According to DFT-r2SCAN, an Y3Si5 contact on Si (111), with interfacial La has an interfacial energy γ of -0.50 J m⁻².
At the DFT-r2SCAN level, Sn4Zn3CuSr2 (space group P-4m2, No. 115) shows an ω_p of 4.27 eV, an RMS Fermi velocity of 7.53 ×10⁵ m/s, a product of resistivity and mean free path of 22.2 ×10⁻¹⁶ Ω m², a lowest free-carrier plasma energy of 2.91 eV, a largest principal value of ω_p of 4.81 eV and a resistivity–mean free path product along the best axis of 18.5 ×10⁻¹⁶ Ω m².